Task: estimate the GGA-PBEsol result for Zr2MoCoIr2Si3 (Amm2, #38) (constrained to the Ti2MoCoIr2Si3 lattice).
Answer: density of states within about 0.2 eV of the Fermi level 0.643 states/eV per atom